DFT results

Ba2Bi2O5 (space group P4/mmm) by r²SCAN -> threshold photon energy ħω_ib for interband absorption 0.65 eV, solar absorptance of an opaque sample 79 %, T_lum (film thickness 10 nm) 67 %, spectral width of the indefinite-permittivity range 0.03 eV, absorptive part ε_2 of the interband dielectric function averaged from 800 to 2500 nm 1.0